DFT results

Calculations on CaHfBi2 in C2/m with PET-OMAD-S (machine-learned potential) yield a cell volume V of 230.2 Å³ and a number of atoms in the cell of 8. With DFT (r2SCAN), we obtain for orthorhombic InAlSbAs in Pmm2 a cell volume V of 114.9 Å³ and a number of atoms in the cell of 4. Calculations on Mn3SiSe5 in P-1 with r2SCAN+rVV10 yield a cell volume V (Z = 8) of 1554 Å³. With DFT (r2SCAN), we obtain for costibite CoSbS a cell volume V (6 atoms) of 102.2 Å³ and a volume per atom of 17.04 Å³. With PET-OMat-S (machine-learned potential), we obtain for CsYTi2O6 in P4/mmm a cell volume V of 124.7 Å³, a number of formula units Z of 1 and a volume per atom of 12.47 Å³. With DFT (r2SCAN), we obtain for ScRh3H5 in P-42m a cell volume V (Z = 1) of 76.77 Å³. Calculations on cubic ErNi4Ag in F-43m with PET-OMat-S (machine-learned potential) yield a cell volume V (Z = 4) of 334.6 Å³ and a volume per atom of 13.94 Å³. With PET-OMat-S (machine-learned potential), we obtain for LiMgP in P63mc a cell volume V (6 atoms) of 109.2 Å³. Calculations on double perovskite Sr2AlNbO6 with DFT (r2SCAN) yield a cell volume V (Z = 4) of 472.0 Å³ and a volume per atom of 11.80 Å³. With r2SCAN+rVV10, we obtain for cubic Ca3MgO in Pm-3m a cell volume V (Z = 1) of 120.8 Å³. Calculations on trigonal MgBe2F6 in P-31m with DFT (PBEsol) yield a cell volume V (Z = 1) of 76.82 Å³. With MACE-MPA-0 (machine-learned potential), we obtain for monoclinic Sr2Ir2Zn3Cd in Pm a cell volume V of 191.1 Å³ and a number of atoms in the cell of 8. With DFT (r2SCAN), we obtain for LiNbO3 in P4mm a cell volume V (Z = 1) of 62.65 Å³. With hybrid DFT (HSE06), we obtain for C14 CaMg2 a cell volume V of 343.2 Å³ and a number of formula units Z of 4. Calculations on tetragonal Zr2Ni2InSb in P-4m2 with DFT (PBE) yield a cell volume V of 116.2 Å³, a number of atoms in the cell of 6 and a volume per atom of 19.37 Å³. Calculations on orthorhombic NdSeCl in Pnma with r2SCAN+rVV10 yield a cell volume V of 343.0 Å³ and a number of atoms in the cell of 12. With DFT (r2SCAN), we obtain for tetragonal NiPd2Te2 in P-4m2 a cell volume V (Z = 1) of 96.35 Å³. With r2SCAN+U, we obtain for trigonal KBaLaTi2ReO9 in P3m1 a cell volume V of 186.0 Å³ and a number of formula units Z of 1. With AM05, we obtain for orthorhombic CdSnSbCl in Amm2 a cell volume V of 204.7 Å³ and a number of formula units Z of 2. Calculations on Ba4PdPt in C2/m with r2SCAN+rVV10 yield a cell volume V (12 atoms) of 538.4 Å³. Calculations on orthorhombic YScS3 in Pnma with r2SCAN+rVV10 yield a cell volume V of 421.2 Å³, a number of atoms in the cell of 20 and a volume per atom of 21.06 Å³. With SevenNet-l3i5 (machine-learned potential), we obtain for rhombohedral HfSnO4 in R-3m a cell volume V (hexagonal axes, 18 atoms) of 201.0 Å³. Calculations on Ce3AgGeS7 in P63 with DFT (r2SCAN) yield a cell volume V (24 atoms) of 547.2 Å³ and a volume per atom of 22.80 Å³. Calculations on tetragonal KPt2Si2 in I4/mmm with DFT (r2SCAN) yield a cell volume V (Z = 2) of 190.7 Å³. With SevenNet-l3i5 (machine-learned potential), we obtain for orthorhombic LiAg4 in Immm a cell volume V (10 atoms) of 174.8 Å³. Calculations on Sm5Tb3N8 in R-3m with DFT (r2SCAN) yield a cell volume V (hexagonal axes) of 753.1 Å³ and a number of formula units Z of 3. With BEEF-vdW, we obtain for orthorhombic V4WRu in Cmmm a cell volume V (Z = 2) of 166.2 Å³ and a volume per atom of 13.85 Å³. Calculations on rhombohedral Ba3Lu4O9 in R3 with r2SCAN0 yield a cell volume V (hexagonal axes) of 770.4 Å³ and a number of formula units Z of 3. Calculations on orthorhombic SnSiO4 in Cmmm with revTPSS yield a cell volume V of 120.4 Å³ and a number of formula units Z of 2. With DFT (PBE), we obtain for orthorhombic CsYCdSe3 in Cmcm a cell volume V (24 atoms) of 788.4 Å³. Calculations on cubic YbCo2 in Fd-3m with DFT-LDA (remark: doubtful) yield a cell volume V (24 atoms) of 309.6 Å³. With DFT (r2SCAN), we obtain for CaV2O6 in C2/m a cell volume V (Z = 2) of 255.1 Å³.